Crystal & Symmetry & Theory & Result \\
\hline
CaY3ZnInSe8 & R3m & r2SCAN+rVV10 & crystal density 4.82 g cm⁻³; formation energy with respect to competing phases 61 meV per atom; crystal binding energy relative to isolated atoms 4.63 eV/atom \\
Nb$_{3}$TaMo$_{4}$ intermetallic & P4/mmm & r²SCAN & volume 17 Å^3/atom \\
Hg2PdCu3 & P-3m1 & r²SCAN & volume 15 Å^3/atom \\
barium nickel fluoride (Ba$_{6}$Ni$_{7}$F$_{26}$) & Immm & r2SCAN+U & effective electron mass in the a direction 3.4 m_0 \\